[MACE-MPA-0 (machine-learned potential)] hexagonal CaZnOTe (P63mc, hexagonal): unit-cell volume = 175.0 Å³, number of atoms in the cell = 8
[PBE] hexagonal W3AlC2 (P63/mmc, hexagonal): unit cell volume = 151.1 Å³, number of atoms in the cell = 12
[PBEsol] rhombohedral CsNaTlBi (R3m, rhombohedral): unit-cell volume (hexagonal axes, Z = 3) = 485.8 Å³
[r2SCAN] ScTi3C3N (R3m): unit-cell volume (hexagonal axes) = 251.0 Å³, number of formula units Z = 3
[r2SCAN] tetragonal B2CS (I-42d, tetragonal): volume of the conventional unit cell = 141.1 Å³, number of atoms in the cell = 16, volume per atom = 8.819 Å³
[PET-OMat-S+D3(BJ) (machine-learned potential)] trigonal BaSr2Mg6N6 (P-31m, trigonal): volume of the conventional unit cell (15 atoms) = 221.5 Å³, volume per atom = 14.76 Å³
[PBEsol] hexagonal UPtSn (P-62m, hexagonal): cell volume V = 191.3 Å³, number of atoms in the cell = 9
[r2SCAN] monoclinic W2Nb2C3 (C2/m, monoclinic): cell volume V = 167.4 Å³, number of formula units Z = 2
[r2SCAN] Pt3VO8 (C2/m): unit-cell volume (24 atoms) = 253.2 Å³
[PET-OMat-S (machine-learned potential)] monoclinic BaCaCoN2 (C2/m, monoclinic): cell volume (20 atoms) = 387.5 Å³
[PBEsol] monoclinic InAl4P2Sb3 (Cm, monoclinic): cell volume V (20 atoms) = 523.2 Å³
[optB86b-vdW] fcc Zr: volume of the conventional unit cell (4 atoms) = 90.46 Å³
[r2SCAN] hexagonal LiSrAg2 (P63/mmc, hexagonal): cell volume (8 atoms) = 198.3 Å³
[r2SCAN] orthorhombic Al2B3N4As (Imm2, orthorhombic): volume of the unit cell = 182.0 Å³, number of formula units Z = 2
[r2SCAN+rVV10] monoclinic Na2PbHfTe4 (P2/m, monoclinic): cell volume (8 atoms) = 245.7 Å³
[LDA] epsilon-GaTe (P-6m2): cell volume = 228.7 Å³, number of formula units Z = 4
[r2SCAN] Ta2NbCN2 (P-6m2): unit cell volume = 66.06 Å³, number of atoms in the cell = 6
[PET-OMat-S (machine-learned potential)] tetragonal Rh2NiPtPb8 (P422, tetragonal): volume of the unit cell (Z = 1) = 278.0 Å³
[r2SCAN+rVV10] triclinic Tl3CdSbO5 (P-1, triclinic): unit cell volume = 370.2 Å³, number of atoms in the cell = 20, volume per atom = 18.51 Å³
[WC] tetragonal Pt2PdGa (P4/mmm, tetragonal): unit cell volume = 59.03 Å³, number of formula units Z = 1
[PBEsol] B3 MgTe: unit cell volume (8 atoms) = 266.8 Å³
[PBEsol] monoclinic La3GaHf5Se3S10 (C2/m, monoclinic): unit cell volume = 1950 Å³, number of formula units Z = 4
[r2SCAN+SOC] orthorhombic RuPtRhAl3 (Amm2, orthorhombic): unit cell volume (12 atoms) = 169.2 Å³, volume per atom = 14.10 Å³
[revPBE] monoclinic Ta3VSe10 (Pm, monoclinic): volume of the conventional unit cell (Z = 1) = 396.8 Å³
[r2SCAN+rVV10] Ga2AlSbTe6 (C2/m): unit cell volume (Z = 4) = 1299 Å³
[r2SCAN] rhombohedral KLiSn2Br6 (R3, rhombohedral): conventional cell volume (hexagonal axes, 30 atoms) = 1051 Å³, volume per atom = 35.04 Å³
[r2SCAN] CsLuCd3Te5 (P3m1): unit-cell volume = 368.1 Å³, number of atoms in the cell = 10
[OFR2] hexagonal Al7Sb (P-6m2, hexagonal): cell volume V = 141.2 Å³, number of atoms in the cell = 8
[revPBE] rhombohedral PbSnO3 (R32, rhombohedral): conventional cell volume (hexagonal axes) = 481.1 Å³, number of formula units Z = 6
[r2SCAN] monoclinic TiSiNbGe3 (C2, monoclinic): cell volume = 186.9 Å³, number of atoms in the cell = 12
[r2SCAN] triclinic CoSnSi2 (P-1, triclinic): unit-cell volume (Z = 18) = 1218 Å³
[CHGNet 0.3.0 (machine-learned potential)] cubic Mo4MnGaSe8 (F-43m, cubic): volume of the unit cell (56 atoms) = 1147 Å³